| Compound | Space group | Method | Result |
|---|---|---|---|
| AgW2 | Fmmm, orthorhombic | EAM (force field) | cell volume 202.0 Å³; number of formula units Z 4 |
| NbHgSe3 | P1, triclinic | r²SCAN+rVV10 | cell volume (Z = 15) 1868 Å³ |
| LiSn2O6H3 | Cm, monoclinic | r²SCAN+rVV10 | cell volume 240.2 Å³; number of atoms in the cell 24 |
| PbSi3C2Ge2 | P3m1, trigonal | GFN1-xTB (tight binding) | cell volume 135.9 Å³; number of atoms in the cell 8 |
| InZn5Rh4La2 | Cmmm, orthorhombic | r²SCAN | cell volume 436.0 Å³; number of formula units Z 2 |
| Zn6Ba5Li5K6RbGeF36 | Cm, monoclinic | r²SCAN0 | cell volume 1601 Å³; number of formula units Z 2; volume per atom 13.34 Å³ |
| InNiPdCd | F-43m, cubic | HSE | cell volume (Z = 4) 259.2 Å³ |
| γ-CuTi | P4/nmm, tetragonal | GGA-PBE | cell volume 57.80 Å³; number of atoms in the cell 4 |
| L11 CuPt | R-3m, rhombohedral | r²SCAN | cell volume (hexagonal axes, 6 atoms) 81.60 Å³ |
| TaP | P-6m2, hexagonal | PET-OMat-S (machine-learned potential) | cell volume 31.86 Å³; number of atoms in the cell 2 |
| SnSi4C5 | Cm, monoclinic | GGA-PBE | cell volume 232.1 Å³; number of formula units Z 2 |
| CaLuSi2 | P21/m | r²SCAN | cell volume 171.8 Å³; number of formula units Z 2; volume per atom 21.47 Å³ |
| AlIn2Sc2N5 | R-3m, rhombohedral | PET-OMAD-S (machine-learned potential) | cell volume (hexagonal axes) 334.3 Å³; number of atoms in the cell 30 |
| Sn2In2Ir3 | C2/m, monoclinic | r²SCAN | cell volume 281.0 Å³; number of atoms in the cell 14; volume per atom 20.07 Å³ |
| PbSnTe2 | P4/mmm | WC | cell volume 128.7 Å³; number of atoms in the cell 4; volume per atom 32.17 Å³ |
| K8OI3Br3 | R-3m, rhombohedral | r²SCAN+rVV10 | cell volume (hexagonal axes) 1781 Å³; number of atoms in the cell 45 |
| TiNbN | P4/nmm, tetragonal | GGA-PBEsol | cell volume (6 atoms) 76.28 Å³ |
| α-cristobalite SiO2 | - | r²SCAN | cell volume 172.7 Å³; number of atoms in the cell 12 |
| ZnGeAsP | I2_12_12_1, orthorhombic | r²SCAN+rVV10 | cell volume (Z = 4) 335.0 Å³ |
| Ni2PdPtSiGe3 | Pm, monoclinic | GGA-PBEsol | cell volume (8 atoms) 113.9 Å³ |
| HfSi | Cmcm | GGA-PBE | cell volume 160.7 Å³; number of atoms in the cell 8 |
| In3Te4 | P-3m1 | r²SCAN+rVV10 | cell volume 248.3 Å³; number of formula units Z 1; volume per atom 35.47 Å³ |
| Al6Ag2NiRu | Amm2, orthorhombic | GGA-PBEsol | cell volume (20 atoms) 289.8 Å³; volume per atom 14.49 Å³ |
| WSeTe | P-6m2, hexagonal | vdW-DF | cell volume 156.7 Å³; number of formula units Z 2 |
| Na5CuI4 | I4/mmm | r²SCAN+rVV10 | cell volume (Z = 2) 633.6 Å³ |
| Cu8CaBaP4 | C2/m, monoclinic | GGA-PBEsol | cell volume 441.3 Å³; number of formula units Z 2 |
| MnPSe3 | R-3, rhombohedral | r²SCAN0 | cell volume (hexagonal axes, Z = 6) 750.0 Å³ |
| ordered Mg0.5Zn0.5Ag | Fm-3m, cubic | r²SCAN+rVV10 | cell volume 260.6 Å³; number of atoms in the cell 16; volume per atom 16.29 Å³ |
| SnSi3Se8 | Pmmm, orthorhombic | GGA-PBEsol | cell volume 271.5 Å³; number of formula units Z 1 |
| FeMnLiO3 | Cc, monoclinic | r²SCAN+U | cell volume (Z = 4) 282.2 Å³; volume per atom 11.76 Å³ |
| Rh2OS2 | R3m | r²SCAN+rVV10 | cell volume (hexagonal axes, Z = 3) 236.7 Å³ |
| BaSrSnS4 | Ama2 | r²SCAN+SOC | cell volume (Z = 4) 813.0 Å³; volume per atom 29.03 Å³ |